Simulation summary

crystal  symmetry  system  functional  remark  result
ScMn3C2  Amm2  -  r2SCAN meta-GGA  -  bare Drude plasma energy 2.94 eV; minimum Drude plasma frequency over polarization directions 2.36 eV; lowest volume plasmon energy E_p 15.59 eV; α_s (opaque sample) 50 %; luminous transmittance T_lum for a 10 nm thin film 25 %; width of the hyperbolic frequency range 0.00 eV
ordered Mg₀.₄Hg₀.₄Zn₀.₂S  Cm  -  r2SCAN meta-GGA  -  average distance between Hg and its 4 nearest neighbours 2.560 Å
Rb₂PbCeSe₄  P2/m  -  r2SCAN+rVV10  -  effective mass of electrons 20.00 m₀
ScTaRh2  P4/mmm  -  r2SCAN meta-GGA  -  E_form -0.71 eV atom⁻¹
Ra2CaCu2HgO6  P4/mmm  -  r2SCAN shifted to the HSE06 gap  -  refractive index for 589 nm light polarised normal to the c axis 2.92; refractive index n_c at 589 nm 2.20
Sr₂CuZnO₂Se₂  P3m1  at a temperature of 300 K  r2SCAN meta-GGA  -  frequency at 50% cumulative lattice thermal conductivity 54 cm⁻¹; frequency at 90% cumulative lattice thermal conductivity 121 cm⁻¹
LaCoNiAs₂  P4/nmm  -  GGA-PBEsol  -  E_form -0.89 eV atom⁻¹
beta-Li₃TaO₄  -  point defect Oᵢ, at the chemical potential limit most favorable to the defect  r2SCAN with HSE06 band edges  -  formation energy E_f of the defect with charge +1 for a Fermi level at the top of the valence band 1.37 eV; formation energy E_f of the defect with charge 0 for a Fermi level at the top of the valence band 2.64 eV; formation energy E_f of the defect with charge -1 for a Fermi level at the top of the valence band 6.65 eV; formation energy E_f of the defect with charge -2 for a Fermi level at the top of the valence band 10.38 eV
DyNiAl  P-62m  -  r2SCAN meta-GGA  -  stiffness coefficient c11 133 GPa; stiffness coefficient c12 57.6 GPa; stiffness coefficient c13 103 GPa; stiffness coefficient c33 112 GPa; stiffness coefficient c44 59.2 GPa
Al (001) in contact with fluorite-structured SrF₂ (110)  -  -  r2SCAN+rVV10  -  equilibrium interface separation d_eq 2.30 Å
barium tetragermanate-type BaSi₄O₉(10-10) slab  P321  top layer 2 O, then O and, on the other side, top layer O, then SiO  r2SCAN meta-GGA  -  mean surface energy γ 1.50 J/m^2; filled surface-state level above E_v 1.17 eV; unoccupied surface-state depth (E_c − E_ss) 0.56 eV; directionally averaged mean tensile surface stress f 0.5 N/m
LaCuIrGe2  I-4m2  -  r2SCAN meta-GGA  -  cell length a 4.224 Å; cell length c 10.42 Å; density ρ 9.642 g/cm³; average nearest-neighbour interatomic distance 2.630 Å; separation of the closest pair of atoms 2.470 Å
MgAgAu₂Zn₂  P-3m1  -  r2SCAN meta-GGA  -  principal EFG component V_zz at the Mg site -0.60 ×10²¹ V/m²; Mg-site field-gradient asymmetry parameter 0.00; Mg quadrupolar coupling magnitude 2.89 MHz; highest Mg NQR frequency 0.867 MHz; principal EFG component V_zz at the Ag site 1.50 ×10²¹ V/m²; Ag-site field-gradient asymmetry parameter 0.00
I4/mmm HfH2(101) on Pm-3n V3Ge(111)  -  -  r2SCAN+rVV10  -  work of separation per unit area 3.34 J/m^2; closest atomic contact across the interface 1.78 Å; work function of HfH₂ minus that of V₃Ge -0.201 eV
Na2CaPuBr8  P2/m  -  r2SCAN+rVV10  -  distance to the convex hull 37 meV atom⁻¹; crystal binding energy relative to isolated atoms 3.47 eV atom⁻¹; density ρ 4.19 g/cm³; SOC-corrected formation energy -1.805 eV atom⁻¹
BaLaI₅  C2/c  -  r2SCAN meta-GGA  -  average volume per atom 41.1 A^3/atom
largely disordered PdZr on HfSiO₄, with 7 interfacial O atoms per nm²  -  -  r2SCAN meta-GGA  a learned potential made the glass; this method failed its lab check  effective gate work function φ_m,eff 4.042 eV
ordered Hf₀.₇₅Zr₀.₂₅S₂  R-3m  -  r2SCAN+rVV10  -  basal-plane hole effective mass 1.9 m₀; effective hole mass along the crystallographic c axis 0.42 m₀
Cr₂IrAl₂B₂  Cmmm  -  r2SCAN meta-GGA  -  ratio of absorption cross-section to particle volume for a small sphere suspended in water at wavelengths of 400 to 700 nm 12 μm²/μm³; ratio of absorption cross-section to particle volume for a small sphere suspended in water at wavelengths of 700 to 1350 nm 4.1 μm²/μm³
Mn₅Co₆Si  Immm  neutral point defect Oᵢ, 24 atoms/cell  GGA-PBEsol  -  density of states N(E) averaged over approximately E_F ± 0.4 eV 0.691 states/eV per atom; electron spin polarization in an energy window around E_F 58.90 %; M_tot per cell 41.72 Bohr magnetons; largest atomic spin magnetic moment 2.971 Bohr magnetons
Bi₃AlO  Pm-3m  -  DFT-LDA  -  density of states N(E) averaged over approximately E_F ± 0.2 eV 0.611 states/eV per atom; elastic stiffness c11 109.6 GPa; elastic stiffness c12 49.22 GPa; elastic stiffness c44 -7.73 GPa
Sr3AgN  Pm-3m  -  r2SCAN+rVV10  -  rigidity modulus 23.6 GPa; elastic modulus (E) 59.7 GPa; Poisson's coefficient ν 0.26; density ρ 4.56 g/cm³; bulk modulus of elasticity 42.1 GPa; universal elastic anisotropy (A_U) 0.39
Ir₂S₃  Pbcn  -  r2SCAN meta-GGA  -  occupation n_5d per Ir atom 7.6; occupied Ir 5d band centre relative to the VBM -3.17 eV; occupation n_3p per S atom 4.4; occupied S 3p band centre relative to the VBM -4.89 eV
BaO₂ (110) covered by Bi₂Se₃ (0001)  -  -  r2SCAN+rVV10  -  work of separation per unit area 0.369 J/m^2; closest atomic contact across the interface 3.34 Å; potential step due to the interface dipole 1.45 eV
NiSi₃  P2₁/m  -  r2SCAN meta-GGA  -  mean Ni Bader volume 12.9 Å³; mean Si Bader volume 14.3 Å³
ScFe₅Al₇  Imm2  -  r2SCAN meta-GGA  -  ρ × λ (worst axis) 41.3 ×10⁻¹⁶ Ω m²; degree of transport spin polarisation 16 %
Mn3Os2Si  Immm  (132) surface  r2SCAN meta-GGA  -  γ_surf 2.18 J/m^2
ordered Na₀.₅Li₀.₅NbTe₂  P-3m1  -  r2SCAN meta-GGA  -  basal-plane hole effective mass 0.92 m₀; effective hole mass along the crystallographic c axis 0.73 m₀
Mg₈Ga₂Si  C2/m  -  r2SCAN meta-GGA  -  ρ × λ (worst axis) 19.1 ×10⁻¹⁶ Ω m²
Sr₃Ga₂Sb₄  C2/c  -  r2SCAN+rVV10  -  average volume per atom 32.3 A^3/atom
LuBi₃O₆  R-3  -  r2SCAN meta-GGA  -  density ρ 8.83 g/cm³; decomposition energy ΔE_d (compound minus competing phases) 67 meV atom⁻¹; crystal binding energy relative to isolated atoms 4.68 eV atom⁻¹
Hf₂NiSi₂  Immm  -  HSE06 hybrid DFT  -  bulk modulus B 173 GPa